BaPd2O4 (space group #88) was studied in r2SCAN, where its energy above the convex hull equals 76 meV/atom, its cohesive energy equals 4.37 eV/atom, its D(EF) equals 0.46 per eV per atom, its band-structure Sommerfeld coefficient γ_band equals 7.56 mJ/(mol K²) and its ρ_calc equals 6.73 g cm⁻³.
Within r2SCAN, Ni2AuSe4 (space group #2) is found to have an energy above the convex hull of 85 meV/atom, a cohesive energy of 3.47 eV/atom, a D(EF) of 0.59 per eV per atom, a band-structure Sommerfeld coefficient γ_band of 9.66 mJ/(mol K²), a ρ_calc of 6.85 g cm⁻³ and a DFT+SOC formation energy of -0.206 eV/atom.
Within r2SCAN, SrAgZn (space group Pnma) is found to have an energy above the convex hull of 14 meV/atom, a cohesive energy of 2.31 eV/atom, a D(EF) of 0.56 per eV per atom, a band-structure Sommerfeld coefficient γ_band of 3.99 mJ/(mol K²) and a ρ_calc of 5.90 g cm⁻³.
Within r2SCAN, Sc2RuAg3 (space group #123) is found to have an energy above the convex hull of 12 meV/atom, a cohesive energy of 4.19 eV/atom, a D(EF) of 0.34 per eV per atom, a band-structure Sommerfeld coefficient γ_band of 4.86 mJ/(mol K²) and a ρ_calc of 8.00 g cm⁻³.
NbRhAu (space group #107) was studied in PBEsol+DMFT, where its coefficient of the T-linear term in the electronic heat capacity equals 4.944 mJ/(mol K²).
Within r2SCAN, LaNi2 (space group #12) is found to have an energy above the convex hull of 38 meV/atom, a cohesive energy of 4.65 eV/atom, a D(EF) of 0.80 per eV per atom, a band-structure Sommerfeld coefficient γ_band of 5.61 mJ/(mol K²) and a ρ_calc of 7.66 g cm⁻³. When LaNi2 (phase not stated) is measured, the Sommerfeld coefficient is 12.519 mJ/(mol K²) (low-temperature heat capacity).
Within a learned potential, harmonic, at constant volume, without any electrons' part, on a structure that the potential relaxed and DFT didn't, Be2Si2As3P (space group C2) is found to have a harmonic vibrational heat capacity at T = 298 K using a machine-learning force field (MLFF) of 157.6 J/(mol K).
Y2MnPt4Al3 (space group #115) was studied in r2SCAN, where its energy above the convex hull equals 32 meV/atom, its cohesive energy equals 5.61 eV/atom, its D(EF) equals 0.54 per eV per atom, its band-structure Sommerfeld coefficient γ_band equals 12.8 mJ/(mol K²), its ρ_calc equals 9.95 g cm⁻³ and its DFT+SOC formation energy equals -1.102 eV/atom.
Within r2SCAN, bulk Au10In3 is found to have a volume change on formation from the elements of -6.59 %, a ΔfH of -165 kJ/mol and an E_hull (compound itself excluded from the hull) of -1.6 kJ/mol.
Within PBEsol+DMFT, Ni2Fe2Co3 (space group #8) is found to have a coefficient of the T-linear term in the electronic heat capacity of 92.47 mJ/(mol K²).
Y4AsS3 (space group Pm-3m) was studied in r2SCAN, where its energy above the convex hull equals 0.0 meV/atom, its cohesive energy equals 5.70 eV/atom, its D(EF) equals 0.39 per eV per atom, its band-structure Sommerfeld coefficient γ_band equals 7.36 mJ/(mol K²) and its ρ_calc equals 4.96 g cm⁻³.
A (001) slab of CoRuP2 (space group #11) (11.5 Å thick film) was studied in PBEsol+DMFT, where its coefficient of the T-linear term in the electronic heat capacity equals 5.432 mJ/(mol K²).
Within PBEsol+DMFT, a (0001) film of HfTa2Nb2 (about 10 Å thick (on the ordered crystal's own axes), with V for the outermost Ta) is found to have a coefficient of the T-linear term in the electronic heat capacity of 43.710 mJ/(mol K²).
Within r2SCAN, Ba2Mg5Zn4 (space group #12) is found to have an energy above the convex hull of 54 meV/atom, a cohesive energy of 1.79 eV/atom, a D(EF) of 0.55 per eV per atom, a band-structure Sommerfeld coefficient γ_band of 14.2 mJ/(mol K²) and a ρ_calc of 3.68 g cm⁻³.
Within PBEsol+DMFT, LiCa2RuO6 (space group #87) is found to have a coefficient of the T-linear term in the electronic heat capacity of 21.37 mJ/(mol K²).
Within r2SCAN, LaNi2In (space group #51) is found to have a vibrational entropy at 50 K of 21.2 J/(mol K), a vibrational entropy at 100 K of 62.0 J/(mol K), a vibrational entropy at 200 K of 120.8 J/(mol K), a vibrational entropy at 298 K of 158.4 J/(mol K), a vibrational entropy at 600 K of 227.2 J/(mol K) and a vibrational entropy at 1000 K of 277.6 J/(mol K).
Within r2SCAN+rVV10, ordered W0.75Mo0.25Se0.5S1.5 (space group #156) is found to have an isochoric molar heat capacity at 50 K of 10.5 J/(mol K), an isochoric molar heat capacity at 100 K of 29.7 J/(mol K), an isochoric molar heat capacity at 200 K of 54.9 J/(mol K), an isochoric molar heat capacity at 298 K of 64.5 J/(mol K), an isochoric molar heat capacity at 600 K of 72.0 J/(mol K) and an isochoric molar heat capacity at 1000 K of 73.8 J/(mol K).
CuHf2S4 (space group Fd-3m) was studied in r2SCAN, where its energy above the convex hull equals 34 meV/atom, its cohesive energy equals 5.58 eV/atom, its D(EF) equals 0.35 per eV per atom, its band-structure Sommerfeld coefficient γ_band equals 5.81 mJ/(mol K²), its ρ_calc equals 6.63 g cm⁻³ and its DFT+SOC formation energy equals -1.510 eV/atom.
TiRe3Pd10Cu2 (space group #47) was studied in PBEsol+DMFT, where its coefficient of the T-linear term in the electronic heat capacity equals 66.66 mJ/(mol K²).
BaCoRuGe2 (space group #119) was studied in r2SCAN, where its energy above the convex hull equals 53 meV/atom, its cohesive energy equals 4.57 eV/atom, its D(EF) equals 0.45 per eV per atom, its band-structure Sommerfeld coefficient γ_band equals 5.35 mJ/(mol K²) and its ρ_calc equals 7.19 g cm⁻³.
Ti3V2Ga3 (space group #71) was studied in r2SCAN, where its energy above the convex hull equals 62 meV/atom, its cohesive energy equals 4.38 eV/atom, its D(EF) equals 0.51 per eV per atom, its band-structure Sommerfeld coefficient γ_band equals 9.60 mJ/(mol K²) and its ρ_calc equals 6.20 g cm⁻³.
Within PBEsol, B2 ScIr (space group #221) is found to have a mean coefficient of linear thermal expansion at T = 300 K of 7.373 ppm/K, a mode-averaged Grüneisen parameter at T = 300 K of 1.720, a Cp (300 K) of 46.92 J/(mol K) and an entropy at 298.15 K of 63.96 J/(mol K).
Within r2SCAN, Sr2Ga2SiO7 (space group #4) is found to have a vibrational entropy at 50 K of 18 J/(mol K), a vibrational entropy at 100 K of 67 J/(mol K), a vibrational entropy at 200 K of 164 J/(mol K), a vibrational entropy at 298 K of 245 J/(mol K), a vibrational entropy at 600 K of 419 J/(mol K) and a vibrational entropy at 1000 K of 563 J/(mol K).
Al4Co (space group #12) was studied in PBEsol+DMFT, where its coefficient of the T-linear term in the electronic heat capacity equals 3.460 mJ/(mol K²).